1. Ni-Pt-Al compound NiPtAl<sub>2</sub> (space group P4/mmm): r2SCAN meta-GGA absorption of a small sphere in water (400 to 700 nm) 19 μm²/μm³, absorption of a small sphere in water (700 to 1350 nm) 9.3 μm²/μm³